{"compound": "tetragonal PrNi4Sn2", "space_group": "I4/mcm", "method": "r2SCAN, Reuss's bound at 300 K", "BR (300 K, r2SCAN) [GPa]": 123.3}
{"compound": "orthorhombic ScCoC2", "space_group": "Amm2", "method": "r2SCAN, Reuss's bound at 300 K", "BR (300 K, r2SCAN) [GPa]": 167.5}
{"compound": "tetragonal KW2O6", "space_group": "P4/mmm", "method": "r2SCAN, Reuss's bound at 300 K", "BR (300 K, r2SCAN) [GPa]": 232.8}
{"compound": "Th3Si2", "space_group": "P4/mbm", "method": "r2SCAN, Reuss's bound at 300 K", "BR (300 K, r2SCAN) [GPa]": 89}